Simulation summary

Q: What does hybrid DFT (HSE06) give for intermetallic CrSn12 (Im-3, No. 204)?
A: The ΔHf is 0.16 eV/atom.